{"compound": "C12H11CdCl2N5O3", "space_group": "P-1", "method": "hybrid DFT (HSE06)", "calculated Eg (direct) [eV]": 3.22, "calculated band gap with SOC [eV]": 3.22}
{"compound": "ruarsite (RuAsS)", "space_group": "No. 14", "method": "GW (G0W0 from r²SCAN)", "calculated Eg (direct) [eV]": 1.51, "VBM quasiparticle weight Z": 0.75, "Z(CBM)": 0.74, "calculated band gap with SOC [eV]": 1.31, "calculated direct band gap with SOC [eV]": 1.51, "observed": "optical gap 1.2 eV (arsenopyrite type, 298 K, approximate, diffuse reflectance)"}